First-principles data

We ran r²SCAN on Li2PbMnS4 (I-42m) and found that its density ρ is 4.02 g/cm3, its energy of cohesion is 3.51 eV atom⁻¹ and its total DOS at the Fermi energy is 0.243 per eV per atom. When Li2AuP (Cmcm) is calculated with HSEsol, the density ρ is 6.17 g/cm3 and the decomposition energy (negative if stable) is 23 meV/atom. When CsFeTiO4 (Ima2) is calculated with r2SCAN+U, the density ρ is 3.62 g/cm3 and the decomposition energy (negative if stable) is 23 meV/atom. We ran r2SCAN+U+rVV10 on TiV2Cl6 (Pnn2) and found that its density ρ is 3.09 g/cm3 and its decomposition energy (negative if stable) is 64 meV/atom. When VSe (P63/mmc) (nonmagnetic calculation) is calculated with r2SCAN+rVV10, the density ρ is 7.00 g/cm3, the energy of cohesion is 4.42 eV atom⁻¹ and the total DOS at the Fermi energy is 0.897 per eV per atom. When NiFe2S6 (Pnnm) is calculated with GGA-PBE, the density ρ is 4.74 g/cm3, the decomposition energy (negative if stable) is 44 meV/atom, the energy of cohesion is 4.07 eV atom⁻¹ and the total DOS at the Fermi energy is 0.23 per eV per atom. When CaZnNF (P4/nmm) is calculated with r²SCAN, the density ρ is 4.53 g/cm3, the decomposition energy (negative if stable) is 177 meV/atom and the energy of cohesion is 4.06 eV atom⁻¹. We ran r²SCAN on HfMnAs (P4/nmm) and found that its density ρ is 10.80 g/cm3, its decomposition energy (negative if stable) is 34 meV/atom, its energy of cohesion is 4.89 eV atom⁻¹ and its total DOS at the Fermi energy is 0.48 per eV per atom. We ran GGA-PBE on EuPd3 (Pm-3m) and found that its density ρ is 10.67 g/cm3, its decomposition energy (negative if stable) is 14 meV/atom, its energy of cohesion is 3.83 eV atom⁻¹ and its total DOS at the Fermi energy is 2.18 per eV per atom. When Y2Co2ZnSi3 (Amm2) is calculated with r²SCAN, the density ρ is 5.71 g/cm3, the energy of cohesion is 4.87 eV atom⁻¹ and the total DOS at the Fermi energy is 0.45 per eV per atom. We ran r²SCAN on KAlF4 (P4/mbm) and found that its density ρ is 3.03 g/cm3, its decomposition energy (negative if stable) is -11 meV/atom and its energy of cohesion is 4.96 eV atom⁻¹. When NaEuBO3 (P63/m) is calculated with r²SCAN, the density ρ is 5.22 g/cm3, the decomposition energy (negative if stable) is 74 meV/atom and the energy of cohesion is 5.64 eV atom⁻¹. When NaB5C (I4/mmm) is calculated with r²SCAN, the density ρ is 2.21 g/cm3, the decomposition energy (negative if stable) is 15 meV/atom and the energy of cohesion is 5.84 eV atom⁻¹. We ran r²SCAN on Co5Al4Si2 (Immm) and found that its density ρ is 5.95 g/cm3, its energy of cohesion is 4.77 eV atom⁻¹ and its total DOS at the Fermi energy is 0.411 per eV per atom. When V15Bi (Pm-3m) is calculated with GGA-PBEsol, the density ρ is 7.42 g/cm3 and the total DOS at the Fermi energy is 1.27 per eV per atom. When Co17VO24 (P-3m1) is calculated with r2SCAN+U, the density ρ is 5.96 g/cm3 and the decomposition energy (negative if stable) is 19 meV/atom.